Formula & Space group & Functional & Remark & Result \\
\hline
SbAsBr5F3 & P-1 & r2SCAN+D4 & - & cell volume 555.8 Å³; number of formula units Z 2 \\
1T-ZrTe2 & P-3m1 & rVV10 & - & unit cell volume 93.97 Å³; number of atoms in the cell 3 \\
SnZnAg₂S₂Se₂ & Fmm2 & PET-OMat-S (machine-learned potential) & - & cell volume (32 atoms) 809.6 Å³; volume per atom 25.30 Å³ \\
Sn₁₅Ti₈CaO₃₂ & Cm & r2SCANh & - & volume of the unit cell 1704 Å³; number of formula units Z 2; volume per atom 15.21 Å³ \\
CrMgB₄ & I-4m2 & r2SCAN meta-GGA & - & cell volume 99.00 Å³; number of formula units Z 2; volume per atom 8.250 Å³ \\
Ni₅GeAs & P4/mmm & r2SCAN meta-GGA & - & conventional cell volume (7 atoms) 83.44 Å³ \\
Ga₃IrLa & Fmm2 & r2SCAN meta-GGA & - & volume of the conventional unit cell (Z = 4) 398.1 Å³ \\
In₂AgLiSe₄ & I-4 & r2SCAN meta-GGA & - & volume of the unit cell (Z = 2) 435.2 Å³ \\
Mo₂Zr₂C₃ & R-3m & HISS & - & cell volume V (hexagonal axes) 260.4 Å³; number of formula units Z 3 \\
Bi₄SnS₇ & Cm & rev-vdW-DF2 & - & volume of the unit cell (24 atoms) 621.7 Å³ \\
As5AlN3P3 & P3m1 & r2SCAN meta-GGA & - & unit cell volume (Z = 1) 245.9 Å³; volume per atom 20.49 Å³ \\
Bi5SbTe9 & Cm & PBE+D3(BJ) & - & unit cell volume 995.1 Å³; number of formula units Z 2; volume per atom 33.17 Å³ \\
Pu3Ga & Pm-3m & DFT (PBEsol) & not the ground state & unit cell volume (4 atoms) 87.59 Å³; volume per atom 21.90 Å³ \\
Zr₂KN₃ & R3m & r2SCAN meta-GGA & - & unit cell volume (hexagonal axes, 18 atoms) 255.6 Å³ \\
Hf2Mn4Zn3C3 & C2/m & r2SCAN meta-GGA & - & conventional cell volume (Z = 2) 300.0 Å³ \\
Al₂Ga₂N₃Sb & Cmm2 & mBEEF & - & cell volume V (Z = 2) 231.5 Å³ \\
Mo₂WZr & Fm-3m & MACE-MPA-0 (machine-learned potential) & - & conventional cell volume 273.7 Å³; number of atoms in the cell 16; volume per atom 17.11 Å³ \\
tantalum metal & Im-3m & r2SCAN+rVV10 & - & volume of the unit cell 35.99 Å³; number of atoms in the cell 2 \\
CaAl2Si2 & P-3m1 & PBEsol+D3 & - & unit-cell volume 101.6 Å³; number of atoms in the cell 5 \\
cubic scandia & - & MACE-MPA-0 (machine-learned potential) & - & volume of the conventional unit cell 975.1 Å³; number of atoms in the cell 80 \\
Hg₆Pd & R-3m & DFT (PBEsol) & - & cell volume (hexagonal axes, 21 atoms) 569.1 Å³; volume per atom 27.10 Å³ \\
Ti4MoSe8 & C2/m & DFT (PBEsol) & - & volume of the conventional unit cell 513.3 Å³; number of atoms in the cell 26 \\
ScGeTe & P4/nmm & r2SCAN+rVV10 & - & cell volume 131.7 Å³; number of atoms in the cell 6 \\
ZrCr₂C₆Te₄ & P-3m1 & r2SCAN meta-GGA & - & cell volume V (13 atoms) 260.7 Å³ \\